- orthorhombic GaNiF₇ [Pmma]: r2SCAN+rVV10 enthalpy of formation -2.15 eV atom⁻¹
- triclinic C₄H₁₂O₆P₂ [P-1]: r2SCAN+rVV10 enthalpy of formation -0.92 eV atom⁻¹
- triclinic CuSr₂BaF₈ [P-1]: r2SCAN magnetic moment at the Cu site 0.76 Bohr magnetons
- orthorhombic Hg₄Te₃Se [Pmn2₁]: HSE06 + SOC ratio of a-axis electrical conductivity to relaxation time at 300 K without doping 0.56 ×10¹⁸ per Ω m s, ratio of a-axis electrical conductivity to relaxation time at 600 K without doping 1.5 ×10¹⁸ per Ω m s, ratio of a-axis electrical conductivity to relaxation time at 900 K without doping 2.7 ×10¹⁸ per Ω m s, intrinsic b-axis conductivity normalised by the relaxation time τ at 300 K 0.50 ×10¹⁸ per Ω m s, intrinsic b-axis conductivity normalised by the relaxation time τ at 600 K 1.4 ×10¹⁸ per Ω m s, intrinsic b-axis conductivity normalised by the relaxation time τ at 900 K 2.6 ×10¹⁸ per Ω m s
- monoclinic W₂CuTmO₈ [P2/c]: r2SCAN shifted to the HSE06 gap long-wavelength refractive index 2.43, optical dielectric constant 5.89, index of refraction at 589 nm 2.80, birefringence in the long-wavelength limit 0.331, optical anisotropy Δn (589 nm) 0.554, optical absorption edge at 1 μm⁻¹ (direct transitions only) 2.28 eV
- Tl2CuHgCl6 [C2/m]: r2SCAN+rVV10 shifted to the HSE06 gap RI at 589 nm (vibration direction 44° from a) 2.11, refractive index for 589 nm light polarised parallel to the b-axis 2.20, refractive index n for 589 nm light polarised at 12° to the c axis 2.27
- cubic CuRu₂W [Fm-3m]: r2SCAN near-Fermi-level density of states (DOS, window half-width ≈ 0.2 eV) 1.060 states/eV per atom, average Fermi velocity 3.131 10⁵ m/s, direction-averaged Drude plasma frequency 5.278 eV, ⟨ρλ⟩ (orientational average) 6.421 10⁻¹⁶ Ω m²
- trigonal TiZrCSb [P-3m1]: r2SCAN CIE 1976 lightness 77, redness (a*) 1, b* value 9, chroma (C*_ab) 9
- orthorhombic Al₄CoLa [Pmma], valence-band holes: r2SCAN + SOC (remark: The undoped crystal's own electrons and holes change the coefficient by 10 μV/K or more up to 10²⁰ per cm³ at 300 K, up to 10²¹ at 600 K and up to 10²¹ at 900 K, and the second set's often at heavier doping and lower temperature too. Those values, of which some even have their sign reversed, hang on the overlap, and on giving electrons and holes the same relaxation time. HSE06 gives these bands no gap) Seebeck coefficient at 300 K and a carrier concentration of 1e+18 cm⁻³ -5 μV/K, Seebeck coefficient at 300 K and a carrier concentration of 1e+19 cm⁻³ -5 μV/K, Seebeck coefficient at 300 K and a carrier concentration of 1e+20 cm⁻³ -1 μV/K, Seebeck coefficient at 300 K and a carrier concentration of 1e+21 cm⁻³ 15 μV/K
- monoclinic Al₂Cu₄La₃ [C2/m]: r2SCAN CIE 1976 lightness 82, redness (a*) 0.00, b* value 8, chroma (C*_ab) 8
- La2Zn4GaSi3 [P-4m2]: r2SCAN electric field gradient (EFG) V_zz at lanthanum nuclei 4.77 ×10²¹ V/m², asymmetry parameter of the electric field gradient at La 0.37, size of the La NMR quadrupolar coupling C_Q 23.8 MHz, highest La NQR frequency 5.02 MHz, electric field gradient (EFG) V_zz at gallium nuclei -9.74 ×10²¹ V/m², asymmetry parameter of the electric field gradient at Ga 0.00
- monoclinic Nb₈Cu₂O₂₁ [C2/m]: r2SCAN specific heat (300 K) 0.484 kJ/(kg K)
- cubic Sr₂LiIO₆ [Fm-3m]: r2SCAN enthalpy of formation -2.02 eV atom⁻¹
- orthorhombic ZnHg₃Te₄ [Amm2]: PBEsol volume 32.9 Å3/atom
- tetragonal AuSc₂YN [P4/mmm]: r2SCAN volume 18.4 Å3/atom
- brownmillerite C2A, lithium substituting for calcium: DD-RSH-CAM (remark: further charges may be stable) no-phonon line energy for electron trapping by the defect in charge state 0 5.32 eV, relaxation energy for electron capture in charge state 0 1.59 eV, mean phonon energy ħω for electron capture at q = 0 69 meV, Huang–Rhys factor (lower bound) for electron capture in the 0 charge state 23.0, classical electron capture barrier ΔE_b (initial charge 0) 2.19 eV, luminescence peak if a centre of charge 0 captures an electron radiatively 3.73 eV
- AgAl3As2Se2 [P-4m2]: TASK theoretical direct–fundamental bandgap difference (TASK) 0.03 eV
- KSr2Ta3O10 [P4/mmm]: r2SCAN volume 14.6 Å3/atom
- tetragonal Ti₅C₄H [I4/m]: r2SCAN crystallographic density D_x 4.71 g/cm³, energy relative to the most stable decomposition products 30 meV atom⁻¹, atomisation energy per atom 6.55 eV atom⁻¹, density of states at the Fermi level 0.42 per eV per atom
- TiPtSn(110) with a Sr₂B₂O₅(001) overlayer: r2SCAN+rVV10 work of separation W_sep 1.12 J m⁻², shortest interfacial contact distance 1.90 Å, interface dipole potential step ΔV -2.69 eV
- a-SiOxNy (N/(N+O) = 0.75): r2SCAN+rVV10 (remark: a learned potential made the glass; this method failed its lab check; its conductivities tend to be low) Allen-Feldman thermal conductivity at 600 K 1.67 W/m·K
- hexagonal Al₃MnCa₃Si₂ [P-62m]: r2SCAN electric field gradient (EFG) V_zz at silicon nuclei -4.28 ×10²¹ V/m², asymmetry parameter of the electric field gradient at Si 0.00
- Lu6FeSb2 [P-62m]: r2SCAN + SOC magnetocrystalline anisotropy energy per unit volume 0.59 MJ/m³, E_MAE 0.83 meV per magnetic atom
- monoclinic Al₇YN₈ [Cm], vacancy on the aluminum sublattice, 4b (0.35, 0.25, 0.18): r2SCAN with HSE06 band edges (remark: further charges may be stable) zero-phonon line for hole capture in charge state -2 2.29 eV, Franck–Condon shift for hole capture at charge -2 1.30 eV, average vibrational quantum for hole capture by a center of charge -2 19 meV, lower limit of the Huang-Rhys parameter for hole capture at q = -2 68.0, classical barrier for nonradiative hole capture in charge state -2 0.19 eV, free-to-bound emission peak (radiative hole capture, initial q = -2) 0.99 eV